r2SCAN+D3(BJ) predicts that 3R-MoS2 (R3m) (+3.6% shear strain between [1-100] and [0001]) has a strain energy of 1.411 meV per atom and a shear stress component of 0.741 GPa.
r²SCAN gives Ag₅Cl₄F (I4/mmm) (-1.2% isotropic strain within the (001) plane) a strain energy of 1.321 meV per atom and a mean in-plane normal stress in the tension-positive convention of -0.730 GPa.
LDA gives CrFe₄Rh (F-43m) (+2.25% isotropic strain within the (001) plane) (remark: doubtful) a strain energy of 14.44 meV per atom and a mean in-plane normal stress in the tension-positive convention of 8.925 GPa.
EAM (force field) predicts that D022 Pd₃Ta (I4/mmm) (+0.5% isotropic strain within the (110) plane) has a strain energy of 0.811 meV per atom and a mean in-plane normal stress in the tension-positive convention of 1.632 GPa.
r2SCAN+D3(BJ)-ATM gives palladium tetrafluoride (Fdd2) (+2.4% isotropic strain within the (001) plane) a strain energy of 4.539 meV per atom and a mean in-plane normal stress in the tension-positive convention of 2.478 GPa.
AM05 predicts that ordered Mg₀.₇₅Hg₀.₂₅S (Cmmm) ([100], [010] shear strain component = +3.6%) has a strain energy of 3.032 meV per atom and a shear stress component of 1.472 GPa.
rigid-ion Morse (force field) predicts that GeMg₆O₈ (Fm-3m) (-4.5% (001) biaxial strain, out-of-plane dimension fixed) has a strain energy of 52.77 meV per atom and a mean in-plane normal stress in the tension-positive convention of -21.23 GPa.
GGA-PBEsol predicts that ordered AgCl₀.₅I₀.₅ (P3m1) (+1% axial strain in the [11-20] direction) has a strain energy of 0.133 meV per atom and a uniaxial normal stress (compression negative) of 0.155 GPa.
LDA gives iodine (P2/c) (+1% isotropic strain within the (001) plane) a strain energy of 0.273 meV per atom and a mean in-plane normal stress in the tension-positive convention of 0.122 GPa.
SevenNet-0 (machine-learned potential) gives CsZnTlF4 (I4mm) (+1% uniaxial strain along [001]) a strain energy of 0.144 meV per atom and a uniaxial normal stress (compression negative) of 0.240 GPa.
PET-OMat-S (machine-learned potential) gives zinc(II) selenide (R3m) (+2% isotropic strain within the (0001) plane) a strain energy of 6.700 meV per atom and a mean in-plane normal stress in the tension-positive convention of 2.213 GPa.
PET-OMat-S (machine-learned potential) predicts that triiron aluminide (Fm-3m) (+1.5% strain along the [110] axis, no transverse cell relaxation) has a strain energy of 2.138 meV per atom and a uniaxial normal stress (compression negative) of 3.807 GPa.